Computed values

When Mn2CuSrO5 (#1) is calculated with r2SCAN+U (remark: the magnetic order is undecided), the total spin moment per formula unit is 0.1 μB.